{"formula": "MoCrMn", "sg": "Imma, orthorhombic", "xc": "DFT-r2SCAN", "states at the Fermi level [per eV per atom]": 1.04}
{"formula": "Mg2Pt5Au", "sg": "Pbam", "xc": "DFT-r2SCAN", "states at the Fermi level [per eV per atom]": 0.79}
{"formula": "Sc₂PtCu", "sg": "P4/mmm, tetragonal", "xc": "DFT-r2SCAN", "states at the Fermi level [per eV per atom]": 0.65}
{"formula": "CaAg₁₁Al", "sg": "C2/m, monoclinic", "xc": "DFT-r2SCAN", "states at the Fermi level [per eV per atom]": 0.29}
{"formula": "Li₃Pd₄Ga₂", "sg": "P3̄m1, trigonal", "xc": "DFT-r2SCAN", "states at the Fermi level [per eV per atom]": 0.25}
{"formula": "YPd₃Au₄", "sg": "Immm, orthorhombic", "xc": "DFT-r2SCAN", "states at the Fermi level [per eV per atom]": 0.35}
{"formula": "MgPd₁₂In₃", "sg": "P4/mmm, tetragonal", "xc": "DFT-r2SCAN", "states at the Fermi level [per eV per atom]": 0.78}
{"formula": "TiRh₆Ge", "sg": "P4/mmm, tetragonal", "xc": "DFT-r2SCAN", "states at the Fermi level [per eV per atom]": 0.55}